Simulation summary

| formula | symmetry | measured | method | remark | enthalpy of formation [eV atom⁻¹] |
|---|---|---|---|---|---|
| MgZrZnIn | Pmmm | - | r2SCAN | - | -0.32 |
| CdI2-type MnI2 | - | formation enthalpy = -0.838 eV/atom (298 K) | LAK | - | -0.82 |
| SnSiP2 | I-42d | - | RPA@r²SCAN | - | 0.06 |
| CoGaGe | R-3m | - | r2SCAN | - | -0.06 |
| KAuSe2O8 | P-1 | - | PBEsol | - | -0.76 |
| Ga2HfTaN5 | Pc | - | r2SCAN | - | -1.08 |
| EuEr2S4 | Pnma | - | r2SCAN | - | -2.46 |
| Sb4S2Se3Te | Pm | - | HSE06+D3(BJ) | doubtful: it includes the strain energy of another functional's geometry | -0.18 |
| SrNiIrZn | R3m | - | r2SCAN | - | -0.27 |
| RbTl2UBr8 | P2/m | - | r²SCAN+rVV10 | - | -1.33 |
| NbMnCoGa | I-4m2 | - | r2SCAN | - | -0.15 |
| Na2PrErTe4 | P2/m | - | r²SCAN+rVV10 | - | -1.56 |
| V4Cr3Ru | Pmmm | - | r2SCAN | - | -0.14 |
| AuSe | C2/c | AuSe (monoclinic, C2/m): formation enthalpy = -7.9 kJ/mol (298 K) | r2SCAN | - | -0.10 |
| TaNbO2N2 | P21 | - | r2SCAN | - | -2.09 |
| SrIr5Zn7 | Imm2 | - | r2SCAN | - | -0.28 |